DFT results

When a film of kagome CoSn(10-10) on orthorhombic ScGe(111) is calculated with r2SCAN+rVV10, the work of separation is 2.31 J/m², the shortest distance across is 2.28 Å and the contact potential is 0.22 eV.